- amorphous ZrO2, Cu on Zr's site, mean over sites: r²SCAN (remark: the same calculation in HSE06 failed its lab check; a learned potential made the glass) transition level above valence band (-1/-2) 1.19 eV, transition level above valence band (-2/-3) 2.67 eV, transition level above valence band (0/-2) 0.78 eV
- amorphous Hf₂Si₂N₂O₅, tungsten at the hafnium position, averaged over sites: r²SCAN (remark: the same calculation in HSE06 failed its lab check in oxides; a learned potential made the glass) transition level above valence band (+2/+1) 1.51 eV, transition level above valence band (+1/0) 2.16 eV, transition level above valence band (0/-1) 3.01 eV
- monoclinic ZnWO₄, carbon at the oxygen position, Wyckoff site 4g, x = 0.28, y = 0.39, z = 0.06: HSE06 (remark: further charges may be stable) transition level above valence band (+4/+2) 2.45 eV, transition level below conduction band (+4/+2) 1.93 eV, transition level above valence band (+2/0) 2.79 eV, transition level below conduction band (+2/0) 1.59 eV, transition level above valence band (0/-2) 3.02 eV, transition level below conduction band (0/-2) 1.36 eV
- Hg₂BeTe₃ [Cmc2₁], antisite tellurium on the mercury sublattice: r2SCAN+rVV10 with HSE06 band edges (remark: further charges may be stable) transition level above valence band (+2/+1) 0.07 eV, transition level below conduction band (+2/+1) 1.15 eV, transition level above valence band (+1/0) 0.17 eV, transition level below conduction band (+1/0) 1.05 eV, transition level above valence band (0/-2) 0.90 eV, transition level below conduction band (0/-2) 0.32 eV
- HfO₂ [Pca2₁], interstitial carbon atom: DD-RSH-CAM (remark: further charges may be stable) transition level above valence band (0/-2) 4.48 eV, transition level below conduction band (0/-2) 2.70 eV
- olivine-type Mg₂GeS₄, interstitial hydrogen atom: DD-RSH-CAM (remark: further charges may be stable) transition level above valence band (+1/-1) 2.77 eV, transition level below conduction band (+1/-1) 1.49 eV
- Al2AsP [P-4m2], interstitial H: r2SCAN with HSE06 band edges transition level above valence band (+1/-1) 1.17 eV, transition level below conduction band (+1/-1) 0.75 eV
- ZnSiAsP [I212121], Si on Zn's site: HSE06 transition level above valence band (+2/+1) 1.23 eV, transition level below conduction band (+2/+1) 0.59 eV, transition level above valence band (+1/0) 1.49 eV, transition level below conduction band (+1/0) 0.32 eV
- TeO₃ [R3̄c], oxygen vacancy: DD-RSH-CAM transition level above valence band (+2/+1) 2.75 eV, transition level below conduction band (+2/+1) 1.32 eV, transition level above valence band (+1/0) 3.15 eV, transition level below conduction band (+1/0) 0.91 eV, transition level above valence band (0/-1) 3.18 eV, transition level below conduction band (0/-1) 0.88 eV
- ScOCl [Pmmn], nitrogen at the oxygen position: HSE06 transition level above valence band (+3/+2) 0.19 eV, transition level below conduction band (+3/+2) 5.80 eV, transition level above valence band (+2/0) 1.36 eV, transition level below conduction band (+2/0) 4.64 eV, transition level above valence band (0/-1) 1.83 eV, transition level below conduction band (0/-1) 4.16 eV
- normal spinel Mg₂TiO₄, fluorine at the oxygen position: r2SCAN with HSE06 band edges transition level above valence band (+1/0) 4.51 eV, transition level below conduction band (+1/0) 1.79 eV, transition level above valence band (0/-1) 5.40 eV, transition level below conduction band (0/-1) 0.90 eV
- BaSr₃F₈ [Pm3̄m], lithium at the strontium position: DD-RSH-CAM transition level above valence band (+1/-1) 3.38 eV, transition level below conduction band (+1/-1) 9.11 eV
- AgZn₂InTe₄ [I4̄2m], indium vacancy: HSE06 (remark: further charges may be stable) transition level above valence band (-2/-3) 1.08 eV, transition level below conduction band (-2/-3) 0.45 eV
- amorphous Si₄N₂O₅, iron at the silicon position, averaged over sites: r²SCAN (remark: the same calculation in HSE06 failed its lab check in oxides; a learned potential made the glass) transition level above valence band (+1/0) -0.26 eV, transition level above valence band (0/-1) 0.85 eV, transition level above valence band (-1/-2) 3.94 eV
- Al₂O₃ [Pna2₁], aluminum vacancy, site at 0.18 0.35 0.2, multiplicity 4, Wyckoff letter a: HSE06 transition level above valence band (+2/+1) 0.78 eV, transition level below conduction band (+2/+1) 6.22 eV, transition level above valence band (+1/-2) 1.67 eV, transition level below conduction band (+1/-2) 5.33 eV, transition level above valence band (-2/-3) 1.85 eV, transition level below conduction band (-2/-3) 5.15 eV
- low quartz (SiO₂), pair made of the oxygen vacancy and carbon at the silicon position: PBE0 (remark: C_Si–v_O(0) may not be converged; C_Si–v_O(0) has rearranged away from the named sites) transition level above valence band (0/-1) 7.06 eV
- Ba₂GaNbO₆ [Fm3̄m], lanthanum at the barium position: HSE06 (remark: further charges may be stable) transition level above valence band (+1/0) 4.14 eV, transition level below conduction band (+1/0) 0.67 eV
- AgGaSiS₄ [I4̄], magnesium at the gallium position: r2SCAN with HSE06 band edges (remark: further charges may be stable) transition level above valence band (0/-1) 0.60 eV, transition level below conduction band (0/-1) 2.96 eV
- amorphous SiN₁.₃₃₃, zirconium at the silicon position, averaged over sites: HSE06 (remark: this method failed its lab check in oxides; a learned potential made the glass; the carrier often lies away from the defect) transition level above valence band (+1/0) 0.34 eV, transition level below conduction band (+1/0) 3.87 eV
- orthorhombic inverse perovskite Ca₃SiO [Pnma], nitrogen at the silicon position: HSE06 transition level above valence band (+1/0) 0.46 eV, transition level below conduction band (+1/0) 0.15 eV
- monoclinic Ga₂O₃, pair made of the oxygen vacancy and carbon at the oxygen position: r²SCAN (remark: C_O–v_O(+6) may not be converged; the host may rearrange around C_O–v_O(+4); the host may rearrange around C_O–v_O(+6)) transition level above valence band (+6/+4) 0.53 eV
- CaGa2O4 [P21/c], Ga on Ca's site, site 4e at 0.46 0.24 0.15: DD-RSH-CAM transition level above valence band (+1/0) 5.30 eV, transition level below conduction band (+1/0) 1.50 eV, transition level above valence band (0/-1) 5.50 eV, transition level below conduction band (0/-1) 1.31 eV
- orthorhombic SrSnO3 [Pnma], Sr on Sn's site: r2SCAN with HSE06 band edges (remark: further charges may be stable) transition level above valence band (-1/-2) 1.55 eV, transition level below conduction band (-1/-2) 1.98 eV
- Ba₂P₂Se₆ [P2₁/c], phosphorus vacancy: HSE06 transition level above valence band (+1/-1) 1.76 eV, transition level below conduction band (+1/-1) 1.37 eV
- SrY₂O₄ [Fd3̄m], nitrogen at the oxygen position: r2SCAN with HSE06 band edges transition level above valence band (+2/+1) 1.01 eV, transition level below conduction band (+2/+1) 4.26 eV, transition level above valence band (+1/0) 1.42 eV, transition level below conduction band (+1/0) 3.86 eV
- chalcopyrite MgSnP₂, cobalt at the tin position: r2SCAN with HSE06 band edges transition level above valence band (+1/0) 0.50 eV, transition level below conduction band (+1/0) 1.59 eV, transition level above valence band (0/-1) 0.89 eV, transition level below conduction band (0/-1) 1.21 eV, transition level above valence band (-1/-2) 1.26 eV, transition level below conduction band (-1/-2) 0.83 eV
- SnGeO4 [Cmmm], interstitial Ge: DD-RSH-CAM (remark: further charges may be stable) transition level above valence band (+4/+2) 3.05 eV, transition level below conduction band (+4/+2) 1.21 eV, transition level above valence band (+2/+1) 4.19 eV, transition level below conduction band (+2/+1) 0.08 eV, transition level above valence band (+1/0) 4.25 eV, transition level below conduction band (+1/0) 0.02 eV
- amorphous HfSiO₄, arsenic at the oxygen position, averaged over sites: HSE06 (remark: this method failed its lab check; a learned potential made the glass) transition level above valence band (+1/0) 3.30 eV, transition level below conduction band (+1/0) 2.64 eV, transition level above valence band (0/-1) 3.78 eV, transition level below conduction band (0/-1) 2.16 eV, transition level above valence band (+1/-1) 3.54 eV, transition level below conduction band (+1/-1) 2.40 eV
- CaMgSe₂ [R3̄m], lithium at the calcium position: r2SCAN with HSE06 band edges (remark: further charges may be stable) transition level above valence band (0/-1) 0.19 eV, transition level below conduction band (0/-1) 3.18 eV
- Rb₅LiO₂Te [P4/mmm], tellurium vacancy: HSE06 (remark: further charges may be stable) transition level above valence band (+2/+1) 0.73 eV, transition level below conduction band (+2/+1) 1.22 eV, transition level above valence band (+1/0) 1.53 eV, transition level below conduction band (+1/0) 0.43 eV
- SrSc₂S₄ [Pnma], interstitial sulfur: HSE06 (remark: further charges may be stable) transition level above valence band (0/-2) 2.12 eV, transition level below conduction band (0/-2) 0.21 eV
- wurtzite GaAs [P6₃mc], zinc at the gallium position: HSE06 transition level above valence band (0/-1) 0.04 eV, transition level below conduction band (0/-1) 1.31 eV; vs experimental value: GaAs (F-43m): defect level above the valence band = 30.6 meV (for Zn, acceptor, ground state); GaAs (phase not stated): defect level above the valence band = 30.7 meV, or 0.0307 eV (for Zn, 5 K, acceptor, free-to-bound photoluminescence)